DFT results

r²SCAN predicts that cubic SnInRu2 (Fm-3m, No. 225) has a permittivity at 633 nm (ε1) of 8.4 and a permittivity at 633 nm (ε2) of 19. r²SCAN predicts that YNi2Si2 (P4/nmm) has a permittivity at 633 nm (ε1) of -1.9 and a permittivity at 633 nm (ε2) of 12. r2SCAN+rVV10 predicts that rhombohedral La8As3Se5 (R-3m, No. 166) has a permittivity at 633 nm (ε1) of 3.4 and a permittivity at 633 nm (ε2) of 1.4. r²SCAN gives Ag3AuZn2 (C2/m) a permittivity at 633 nm (ε1) of -18 and a permittivity at 633 nm (ε2) of 7.5. r²SCAN gives trigonal AgZrB (P-3m1, No. 164) a permittivity at 633 nm (ε1) of -8.2 and a permittivity at 633 nm (ε2) of 16. r²SCAN gives cubic SnIrCoMn (F-43m, No. 216) a permittivity at 633 nm (ε1) of 11 and a permittivity at 633 nm (ε2) of 12. r²SCAN predicts that orthorhombic AlIn5Zr6 (Immm, No. 71) has a permittivity at 633 nm (ε1) of 2.6 and a permittivity at 633 nm (ε2) of 17. r²SCAN gives Mg5Sn2Si2 (Cmce) a permittivity at 633 nm (ε1) of -2.4 and a permittivity at 633 nm (ε2) of 32. r²SCAN predicts that Mg2GaAs (R-3m) has a permittivity at 633 nm (ε1) of 8.0 and a permittivity at 633 nm (ε2) of 7.8. r²SCAN predicts that tetragonal Fe2MoV (P4/mmm, No. 123) has a permittivity at 633 nm (ε1) of -2.9 and a permittivity at 633 nm (ε2) of 22. r²SCAN gives Ca3Pd9GeB2 (P-3m1) a permittivity at 633 nm (ε1) of -0.50 and a permittivity at 633 nm (ε2) of 18. r²SCAN gives monoclinic Al6Pt3Ca (P21/m, No. 11) a permittivity at 633 nm (ε1) of -1.5 and a permittivity at 633 nm (ε2) of 15. r²SCAN gives La3Al4Ge4 (C2/m) a permittivity at 633 nm (ε1) of -2.8 and a permittivity at 633 nm (ε2) of 18. r²SCAN predicts that Mg5Zn4 (C2/m) has a permittivity at 633 nm (ε1) of -24 and a permittivity at 633 nm (ε2) of 23. r²SCAN gives tetragonal AlZn2CaSi (I-4m2, No. 119) a permittivity at 633 nm (ε1) of 15 and a permittivity at 633 nm (ε2) of 23. r²SCAN predicts that monoclinic In5Au6Ca (C2/m, No. 12) has a permittivity at 633 nm (ε1) of -19 and a permittivity at 633 nm (ε2) of 17. r²SCAN predicts that trigonal Mn2Cr (P-3m1, No. 164) has a permittivity at 633 nm (ε1) of 1.1 and a permittivity at 633 nm (ε2) of 5.4. r²SCAN gives Sc4Ni2RhGa (R-3m) a permittivity at 633 nm (ε1) of 0.76 and a permittivity at 633 nm (ε2) of 10. r²SCAN predicts that BaSrAuZn (Amm2) has a permittivity at 633 nm (ε1) of -7.2 and a permittivity at 633 nm (ε2) of 8.2. r2SCAN+U gives BiCr2TiO8 (Cmmm) a permittivity at 633 nm (ε1) of 7.2 and a permittivity at 633 nm (ε2) of 2.8. r²SCAN gives tetragonal Ga4Pt3TiY2 (P-4m2, No. 115) a permittivity at 633 nm (ε1) of -4.8 and a permittivity at 633 nm (ε2) of 17. r²SCAN predicts that monoclinic AlGa4Mg (C2/m, No. 12) has a permittivity at 633 nm (ε1) of -33 and a permittivity at 633 nm (ε2) of 26. r²SCAN gives Y3PdPt8 (R3m) a permittivity at 633 nm (ε1) of -0.79 and a permittivity at 633 nm (ε2) of 25. r²SCAN gives La5Ni6Al11 (Cmmm) a permittivity at 633 nm (ε1) of -1.9 and a permittivity at 633 nm (ε2) of 24. r²SCAN predicts that hexagonal PtPdSi (P-62m, No. 189) has a permittivity at 633 nm (ε1) of -6.1 and a permittivity at 633 nm (ε2) of 25. r²SCAN gives Sc2WAl3 (P63/mmc) a permittivity at 633 nm (ε1) of 2.8 and a permittivity at 633 nm (ε2) of 24. r²SCAN predicts that trigonal Sn2Cu2HfY (P-3m1, No. 164) has a permittivity at 633 nm (ε1) of 3.5 and a permittivity at 633 nm (ε2) of 19. r²SCAN gives orthorhombic Ir4Hf3Sc (Pmmm, No. 47) a permittivity at 633 nm (ε1) of 2.1 and a permittivity at 633 nm (ε2) of 21. r²SCAN predicts that tetragonal Rh4ScB4 (P42/nmc, No. 137) has a permittivity at 633 nm (ε1) of 4.1 and a permittivity at 633 nm (ε2) of 21. r²SCAN gives hexagonal CrNdGe3 (P63/mmc, No. 194) a permittivity at 633 nm (ε1) of 12 and a permittivity at 633 nm (ε2) of 27. r²SCAN predicts that Sc2ZrNi4Si4 (Immm) has a permittivity at 633 nm (ε1) of 5.0 and a permittivity at 633 nm (ε2) of 20. r²SCAN predicts that Ag3Au8In2 (Cmmm) has a permittivity at 633 nm (ε1) of -17 and a permittivity at 633 nm (ε2) of 11.